Simulation summary

Within HSE06 hybrid DFT, tetragonal Ni2W2Si3Ge (space group P4mm) is found to have an energy of formation of 0.04 eV/atom. trigonal BaScPd2Sb2 (space group P-3m1) was studied in LAK (remark: doubtful: it includes the strain energy of another functional's geometry), where its energy of formation equals -0.97 eV/atom.